Computed values

CaNi2Al9 (space group P6/mmm) by r²SCAN => Ca-3d N(E_F) per eV per Ca atom 0.36, Ni-3d N(E_F) per eV per Ni atom 0.30, Al-3p N(E_F) per eV per Al atom 0.17
BaAg2In4 (space group #65) by r²SCAN => Ba-5d N(E_F) per eV per Ba atom 0.44, Ag-4d N(E_F) per eV per Ag atom 0.040, In-5s N(E_F) per eV per In atom 0.086, In-5p N(E_F) per eV per In atom 0.31
In2CrF6 (space group C2/m) by r²SCAN+U+rVV10 => In-5s N(E_F) per eV per In atom 0.090, In-5p N(E_F) per eV per In atom 0.069, Cr-3d N(E_F) per eV per Cr atom 0.015, F-2p N(E_F) per eV per F atom 0.010
NiZn3 (space group #139) by r²SCAN => Ni-3d N(E_F) per eV per Ni atom 0.52, Zn-3d N(E_F) per eV per Zn atom 0.008
MnRhTiTe4 (space group #1) by r²SCAN => Mn-3d N(E_F) per eV per Mn atom 0.22, Rh-4d N(E_F) per eV per Rh atom 0.77, Ti-3d N(E_F) per eV per Ti atom 0.42, Te-5s N(E_F) per eV per Te atom 0.024, Te-5p N(E_F) per eV per Te atom 0.20
BaSr2Ag6 (space group #191) by r²SCAN => Ba-5d N(E_F) per eV per Ba atom 0.50, Sr-4d N(E_F) per eV per Sr atom 0.43, Ag-4d N(E_F) per eV per Ag atom 0.025
SrCaPtAg (space group #38) by r²SCAN => Sr-4d N(E_F) per eV per Sr atom 0.42, Ca-3d N(E_F) per eV per Ca atom 0.25, Pt-5d N(E_F) per eV per Pt atom 0.13, Ag-4d N(E_F) per eV per Ag atom 0.019
Zr4Nb2Al3C3 (space group C2/c) by r²SCAN => Zr-4d N(E_F) per eV per Zr atom 0.51, Nb-4d N(E_F) per eV per Nb atom 0.63, Al-3p N(E_F) per eV per Al atom 0.14, C-2p N(E_F) per eV per C atom 0.043
Rh2Al (space group #62) by r²SCAN => Rh-4d N(E_F) per eV per Rh atom 0.73, Al-3p N(E_F) per eV per Al atom 0.12
Sr3Cu2Ge4 (space group #12) by r²SCAN => Sr-4d N(E_F) per eV per Sr atom 0.43, Cu-3d N(E_F) per eV per Cu atom 0.15, Ge-4s N(E_F) per eV per Ge atom 0.017, Ge-4p N(E_F) per eV per Ge atom 0.43
Ti5In2Si2 (space group Cmce) by r²SCAN => Ti-3d N(E_F) per eV per Ti atom 1.15, In-5s N(E_F) per eV per In atom 0.038, In-5p N(E_F) per eV per In atom 0.24, Si-3p N(E_F) per eV per Si atom 0.054
Sc2Mn4Cu3C3 (space group #15) by r²SCAN => Sc-3d N(E_F) per eV per Sc atom 0.57, Mn-3d N(E_F) per eV per Mn atom 0.74, Cu-3d N(E_F) per eV per Cu atom 0.15, C-2p N(E_F) per eV per C atom 0.10
RhAuBi6 (space group #148) by r²SCAN+rVV10 => Rh-4d N(E_F) per eV per Rh atom 0.39, Au-5d N(E_F) per eV per Au atom 0.060, Bi-6s N(E_F) per eV per Bi atom 0.034, Bi-6p N(E_F) per eV per Bi atom 0.51
TiIr6Zn5 (space group #71) by r²SCAN => Ti-3d N(E_F) per eV per Ti atom 0.30, Ir-5d N(E_F) per eV per Ir atom 0.46, Zn-3d N(E_F) per eV per Zn atom 0.026